{"formula": "monolayer WSSe (S side down) on PtTe2", "xc": "r2SCAN+rVV10", "rigid work of separation [J/m2]": 0.282, "interface distance d [Å]": 3.46, "contact work function [eV]": 4.39, "vacuum-level shift ΔE_vac upon sheet adsorption [eV]": -0.602}
{"formula": "NiSi2 (nickel disilicide)", "sg": "Cmce", "case": "(110) facet, outermost layer Si, subsurface Ni", "xc": "DFT-r2SCAN", "E_surf [J/m2]": 1.19}